InGaSTe (R3m, no. 160), ultrathin sheet, 1-layer slab by TM (remark: doubtful) => valence band maximum below the vacuum level 6.1 eV
V₄Ni₁₂Cu₃Ga (P2₁/m, no. 11) by r²SCAN => shear modulus of elasticity 89 GPa, modulus of elasticity 234 GPa
RbMnTc₂O₈ (P3̄, no. 147) by r²SCAN => average partial charge on rubidium by Bader partitioning 0.90 e, average partial charge on manganese by Bader partitioning 1.69 e, average partial charge on technetium by Bader partitioning 2.48 e, average partial charge on oxygen by Bader partitioning -0.94 e
Y₂FeB (R3m, no. 160) by r²SCAN+rVV10 => Fermi-level DOS projected onto Y 4d orbitals (per eV per Y atom) 0.60, Fermi-level DOS projected onto Fe 3d orbitals (per eV per Fe atom) 0.51, Fermi-level DOS projected onto B 2p orbitals (per eV per B atom) 0.36
LiHoW₂O₈ (P2/c, no. 13) by r²SCAN => vibrational contribution to the free energy at 50 K 71 meV per atom, vibrational contribution to the free energy at 100 K 69 meV per atom, vibrational contribution to the free energy at 200 K 59 meV per atom, vibrational contribution to the free energy at 298 K 41 meV per atom, vibrational contribution to the free energy at 600 K -47 meV per atom, vibrational contribution to the free energy at 1000 K -218 meV per atom
SrPt2S4 (P21/m) by r²SCAN => pressure coefficient of the band gap dE_g/dP -17.8 meV/GPa, computed hydrostatic deformation potential of the gap (dE_g/dlnV) 0.99 eV, computed aV (lowest direct gap) 1.64 eV, bulk modulus (K) 55.4 GPa
CoAl₂Ge (C2/m, no. 12), spin polarisation off by r²SCAN => calculated density 5.29 g/cm3, E_coh per atom 4.12 eV atom⁻¹, DOS at EF 0.28 per eV per atom
LaIr₂B₂N (I4/mmm, no. 139), uniaxial [001] strain of +1.6%, laterally clamped by r²SCAN => min. optical phonon freq. at Γ (imag. as negative) 99.20 cm⁻¹